Calculated properties

| compound | symmetry | case | method | density of electronic states g(E) within roughly 0.2 eV on either side of the Fermi level [states/eV per atom] | strain energy [meV/atom] | average of the two in-plane principal stresses (tension taken as positive) [GPa] |
|---|---|---|---|---|---|---|
| RuSb | Pnma | +1.6% biaxial strain in the (010) plane | r²SCAN | 0.842 | 3.287 | 1.654 |